Simulation summary

crystal & space group & theory & result \\
\hline
monoclinic In(TeO3)F & P21/m & DFT (r2SCAN) & cell volume (12 atoms) 189.7 Å³ \\
monoclinic Cd2SnSe3S & Cc & hybrid DFT (HSE06) & cell volume (Z = 4) 817.0 Å³ \\